{"formula": "BiNb2Ni", "sg": "P2_1/m", "xc": "hybrid DFT (HSE06)", "cell volume V (Z = 2) [Å³]": 143.6}
{"formula": "Hf5Mo", "sg": "Cmmm", "xc": "BEEF-vdW", "conventional cell volume (12 atoms) [Å³]": 254.9}
{"formula": "C12K23N24Tl", "sg": "Cm", "xc": "DFT (r2SCAN)", "cell volume V [Å³]": 2158, "number of atoms in the cell": 120}
{"formula": "GePt2SiSr", "sg": "P4/nmm", "xc": "DFT (PBEsol)", "unit cell volume (Z = 2) [Å³]": 187.0}
{"formula": "K3Te3Ti", "sg": "Cmce", "xc": "r2SCAN+rVV10", "unit-cell volume (Z = 8) [Å³]": 2140}
{"formula": "AuSc2Tl", "sg": "P4/mmm", "xc": "DFT (PBEsol)", "volume of the unit cell (4 atoms) [Å³]": 82.64}
{"formula": "H3LiS2", "sg": "C2/m", "xc": "rev-vdW-DF2", "conventional cell volume (Z = 4) [Å³]": 394.9}
{"formula": "CoPt", "sg": "I4_1/amd", "xc": "DFT (r2SCAN)", "unit cell volume (8 atoms) [Å³]": 106.9}
{"formula": "Ni2PdPt", "sg": "Pmmm", "xc": "EAM (force field)", "unit-cell volume [Å³]": 51.08, "number of atoms in the cell": 4}
{"formula": "N3OZr4", "sg": "Cmmm", "xc": "DFT (PBEsol)", "unit-cell volume (Z = 2) [Å³]": 189.2}
{"formula": "IrMnNiScY", "sg": "P4/nmm", "xc": "DFT (r2SCAN)", "cell volume V (Z = 16) [Å³]": 1471}
{"formula": "ErGaMn", "sg": "Pnma", "xc": "DFT (r2SCAN)", "unit cell volume [Å³]": 238.1, "number of formula units Z": 4, "volume per atom [Å³]": 19.84}
{"formula": "ScInGaAlO6", "sg": "R3", "xc": "hybrid DFT (HSE06)", "volume of the unit cell (hexagonal axes) [Å³]": 309.5, "number of formula units Z": 3}
{"formula": "As2I3Si3", "sg": "P-3", "xc": "HSE06+D3", "conventional cell volume (Z = 4) [Å³]": 1017, "volume per atom [Å³]": 31.79}
{"formula": "CuFeHf2", "sg": "P4/mmm", "xc": "hybrid DFT (HSE06)", "volume of the conventional unit cell [Å³]": 64.79, "number of atoms in the cell": 4}
{"formula": "CNbSiTi", "sg": "Pmm2", "xc": "DFT (PBEsol)", "unit cell volume [Å³]": 109.4, "number of formula units Z": 2, "volume per atom [Å³]": 13.68}